{"compound": "Ba4P2O", "space_group": "Cmce", "method": "r2SCAN", "cell volume V [Å³]": 893.4, "number of atoms in the cell": 28}
{"compound": "Ba2P", "space_group": "R-3m, No. 166", "method": "SevenNet-0 (machine-learned potential)", "remark": "doubtful: it relaxed to a cell whose proportions differ from the given one's by over 8%", "cell volume V (hexagonal axes, Z = 3) [Å³]": 463.5}
{"compound": "ordered Ga0.0625Al0.9375SbO3", "space_group": "R3, No. 146", "method": "optB86b-vdW", "cell volume V (hexagonal axes) [Å³]": 3406, "number of atoms in the cell": 240, "volume per atom [Å³]": 14.19}
{"compound": "Au3Ag3In2", "space_group": "P-6m2, No. 187", "method": "PBEsol", "cell volume V (8 atoms) [Å³]": 142.9}
{"compound": "Ti3Cu2In3", "space_group": "P-62m, No. 189", "method": "SevenNet-l3i5 (machine-learned potential)", "cell volume V [Å³]": 142.5, "number of atoms in the cell": 8}
{"compound": "WO3", "space_group": "P4/nmm", "method": "r2SCAN", "cell volume V [Å³]": 111.4, "number of atoms in the cell": 8}
{"compound": "Cd2SeSO8", "space_group": "Pm, No. 6", "method": "SevenNet-0 (machine-learned potential)", "cell volume V (Z = 1) [Å³]": 164.9}
{"compound": "Hf3CoO", "space_group": "Cmcm, No. 63", "method": "PET-OMat-S (machine-learned potential)", "cell volume V [Å³]": 314.6, "number of formula units Z": 4, "volume per atom [Å³]": 15.73}
{"compound": "CsBa2F5", "space_group": "I4/mmm", "method": "PET-MAD-S 1.6 (machine-learned potential)", "cell volume V (Z = 2) [Å³]": 347.0}
{"compound": "AgCuS", "space_group": "Cmcm", "method": "PBE", "cell volume V [Å³]": 227.2, "number of atoms in the cell": 12}
{"compound": "W3NbSe3Te5", "space_group": "Pm, No. 6", "method": "r2SCAN+D3(BJ)", "cell volume V (12 atoms) [Å³]": 288.9}
{"compound": "MgTiCu4", "space_group": "F-43m, No. 216", "method": "PBEsol", "cell volume V [Å³]": 323.2, "number of atoms in the cell": 24}